We ran GGA-PBEsol on Mn3Sn2Se2 (space group R-3m) and found that its magnetic moment is 5.23 μB/formula unit. We ran r2SCAN+rVV10 on CsSrCl3 (space group Cmcm) and found that its magnetic moment is 0.00 μB/formula unit. We ran r²SCAN on Sr4ScTaO8 (space group Cmmm) and found that its magnetic moment per formula unit is 0.00 μB. When Hf1 Mo1 Se6 Zr1 (space group P312) is calculated with HSE (remark: another spin order may be lower), the total magnetic moment is 2.22 μB per formula unit. When CsCl-type CeMg is calculated with SCAN (remark: other calculations of this phase find no net moment), the total magnetic moment is 1.51 μB/formula unit. We ran r²SCAN on Ba3 Cu1 O9 Ru2 (space group P2_1/m) and found that its total spin moment is 0.00 μB per formula unit. When Cu1 Ir5 Y3 (space group P-3m1) is calculated with r²SCAN, the net moment per formula unit is 0.00 μB. We ran r²SCAN on Ca6 Ge1 Si2 (space group Immm) and found that its magnetic moment is 1.85 μB/formula unit.